Computed values

HSE run on BaRuTeO6 [P312] finished: theoretical band gap = 2.16 eV
GGA-PBEsol run on Y₂RbCsO₄ [P-6m2], in the CsRbLa₂O₄ lattice finished: theoretical band gap = 3.00 eV